Simulation summary

CsPd$_{2}$As$_{2}$ (space group Pnma) was studied in DFT-r2SCAN, where its unit cell volume equals 577.8 Å³, its number of atoms in the cell equals 20 and its volume per atom equals 28.89 Å³.

Within SevenNet-0+D3(BJ) (machine-learned potential), CaC$_{4}$Se$_{4}$ (space group I4$_{1}$/amd) is found to have a unit cell volume of 940.6 Å³ and a number of atoms in the cell of 36.